Sc3YO (space group P21/c) by r2SCAN meta-GGA => relative mass increase Δm/m_0 for the first Mg uptake step 5.1 %